Simulation summary

r2SCAN+D4 gives D022 NbAl3 (I4/mmm) a unit cell volume of 125.0 Å³ and a number of atoms in the cell of 8.
DFT-r2SCAN gives W3Nb5 (Cmm2, no. 35) a unit cell volume (Z = 2) of 273.7 Å³.
DFT-r2SCAN predicts that Cs3RhO3 (P-1) has a unit cell volume of 332.5 Å³ and a number of atoms in the cell of 14.
DFT-PBEsol predicts that ordered GaP0.6Sb0.4 (R3m, no. 160) has a unit cell volume (hexagonal axes, 30 atoms) of 700.6 Å³.
DFT-r2SCAN gives glaserite-type K3ScV2O8 a unit cell volume of 212.8 Å³, a number of atoms in the cell of 14 and a volume per atom of 15.20 Å³.
r2SCAN+rVV10 gives Ba2IrZn (R3m) a unit cell volume (hexagonal axes, 12 atoms) of 432.4 Å³.
PET-OMat-S (machine-learned potential) gives LaSe2 (P4/nmm, no. 129) a unit cell volume of 155.7 Å³ and a number of atoms in the cell of 6.
DFT-HSE06 gives MgBeGe2P4 (I-4, no. 82) a unit cell volume (Z = 2) of 313.6 Å³ and a volume per atom of 19.60 Å³.
optB88-vdW gives Sb2O3 (Pccn, no. 56) a unit cell volume (Z = 4) of 334.4 Å³ and a volume per atom of 16.72 Å³.
DFT-r2SCAN gives Ag2ICl (P4/mmm) a unit cell volume (4 atoms) of 100.9 Å³.
r2SCAN+rVV10 predicts that AlC3N5 (Pmmn, no. 59) has a unit cell volume of 177.7 Å³ and a number of formula units Z of 2.
DFT-HSE06 gives Y2Te3O12 (Pbcn) a unit cell volume of 1422 Å³ and a number of atoms in the cell of 68.
DFT-PBEsol gives Ti3Nb2Cu5 (P3m1, no. 156) a unit cell volume (Z = 1) of 143.4 Å³.
r2SCAN+rVV10 gives monoclinic CsSnCl3 (P21/c, no. 14) a unit cell volume of 661.6 Å³, a number of atoms in the cell of 20 and a volume per atom of 33.08 Å³.
DFT-PBEsol predicts that K2PdTe2 (Immm) has a unit cell volume (10 atoms) of 317.6 Å³.
r2SCAN+rVV10 predicts that CsCl-type TlCl has a unit cell volume of 54.60 Å³, a number of atoms in the cell of 2 and a volume per atom of 27.30 Å³.
r2SCAN+U gives EuMnFeCmO6 (F-43m, no. 216) a unit cell volume (40 atoms) of 452.0 Å³ and a volume per atom of 11.30 Å³.
rev-vdW-DF2 predicts that WMoS2Te2 (P3m1, no. 156) has a unit cell volume of 127.1 Å³ and a number of atoms in the cell of 6.
DFT-PBE gives NbRuB (P-62m, no. 189) a unit cell volume (Z = 3) of 111.1 Å³.
r2SCAN+U gives Cs2CeFe2O6 (R-3m, no. 166) a unit cell volume (hexagonal axes) of 642.5 Å³ and a number of formula units Z of 3.
DFT-r2SCAN gives cubic SrZrO3 (Pm-3m) a unit cell volume of 71.25 Å³ and a number of atoms in the cell of 5.
DFT-r2SCAN gives Fe4Al5 (P4/m, no. 83) a unit cell volume (9 atoms) of 120.5 Å³ and a volume per atom of 13.39 Å³.
r2SCAN+rVV10 gives Y2WO6 (P212121, no. 19) a unit cell volume of 463.3 Å³ and a number of atoms in the cell of 36.
DFT-r2SCAN predicts that AuGeP (P3m1, no. 156) has a unit cell volume of 52.94 Å³ and a number of atoms in the cell of 3.
DFT-PBEsol gives CaS2 (I4/mcm, no. 140) a unit cell volume of 242.2 Å³ and a number of formula units Z of 4.
DFT-r2SCAN predicts that BaTi4S8 (R-3m, no. 166) has a unit cell volume (hexagonal axes) of 939.1 Å³ and a number of atoms in the cell of 39.
DFT-r2SCAN gives Cs3VS4 (Pnma, no. 62) a unit cell volume (Z = 4) of 1115 Å³.
DFT-r2SCAN predicts that LaGa2Si2 (P-3m1, no. 164) has a unit cell volume (5 atoms) of 109.0 Å³ and a volume per atom of 21.80 Å³.
PBEsol+D3(BJ) predicts that Pb3Ge2Si (P3m1, no. 156) has a unit cell volume of 182.3 Å³, a number of atoms in the cell of 6 and a volume per atom of 30.39 Å³.
HSE06+D3 gives C14H24Pb2 (C2/m, no. 12) a unit cell volume of 889.6 Å³, a number of atoms in the cell of 80 and a volume per atom of 11.12 Å³.
DFT-r2SCAN predicts that RhPd3Si2 (Pn-3m, no. 224) has a unit cell volume of 179.4 Å³ and a number of atoms in the cell of 12.
DFT-r2SCAN gives NiPt3Al8 (Pm-3m, no. 221) a unit cell volume of 199.2 Å³ and a number of atoms in the cell of 12.